First-principles data

r2SCAN run on intermetallic EuCo₅ (P6/mmm) finished: states at Fermi level = 0.88 per eV per atom
r²SCAN+rVV10 run on iron hafnium zirconium sulfide FeHfZrS₅ (P2/c) finished: states at Fermi level = 0.10 per eV per atom